Computed values

Ta3NbAsBi3 (Cm)
functional: r2SCAN
heat of formation: 0.19 eV/atom

TiCr2O6 (P-31m)
functional: HSE06
total magnetic moment per atom: 0.44 μB per atom

Ag$_2$GeHgS$_4$ (I$\bar{4}$2m)
functional: r2SCAN
maximum phonon wavenumber: 387 cm-1
zone-center wavenumber ν$_{LO}$ of the highest longitudinal mode: 385 cm-1
mean phonon frequency: 172 cm-1
Debye temperature from the mean phonon frequency: 330 K
largest frequency gap in the phonon band structure: 71 cm-1
zero-point energy: 32.0 meV atom⁻¹

intermetallic FeNi$_5$ (P4/mmm), +1% (001) biaxial strain
functional: PBEsol
calculated band-gap energy: 0.00 eV

intermetallic AcNiZn$_2$ (Cmcm)
functional: r2SCAN
zz component of the Zn electric-field-gradient tensor in its principal axis system: 4.49 ×10²¹ V/m²
(V$_{xx}$ − V$_{yy}$)/V$_{zz}$ at the Zn site: 0.24
magnitude of C$_Q$(Zn): 13.2 MHz
frequency of the uppermost Zn NQR line: 3.93 MHz

Sr2Pt3GaSi4 (P-4m2)
functional: r2SCAN
bulk resistivity times mean free path along the axis where the product is largest: 32.1 ×10⁻¹⁶ Ω m²

AgPbSeF (P4/nmm), neutral Ag interstitial, 32-atom cell, from the pure elements
functional: PET-OMAD-S (machine-learned potential)
E$_f$: 1.58 eV

FrY$_2$F$_7$ (francium yttrium fluoride) (Cmmm)
functional: r2SCAN shifted to the HSE06 gap
photon energy hν at the 1 per micron onset of direct absorption: 8.79 eV
calculated excess of the optical onset over the energy gap: 0.30 eV
photon energy hν at the 10 per micron onset of direct absorption: 10.14 eV
absorption coefficient at 589 nm from direct transitions: 0.00 per μm
limiting efficiency of a 0.5-micrometre-thick solar cell based on the direct absorption spectrum: 0.0 %

Bi2STeBr2 (P3m1), on the lattice of Bi2STeCl2
functional: rVV10
lowest optical phonon frequency at Γ (imaginary shown as negative): 28.65 cm-1

Sn (100)/Ca$_2$ZnN$_2$ (110)
functional: r2SCAN+rVV10
remark: this method failed a lab check: work of separation
ideal work of separation (W$_{sep}$): 0.921 J m-2

YAG (yttrium aluminium garnet), Ta at the Al position, position 16a, x/a = 0, y/b = 0, z/c = 0
functional: r2SCAN with HSE06 band edges
number of unpaired spins in charge state +2: 0.00
number of unpaired spins in charge state +1: 1
number of unpaired spins in charge state -1: 1

Cu3Au-type GePt$_3$
functional: r2SCAN
calculated band-gap energy: 0.00 eV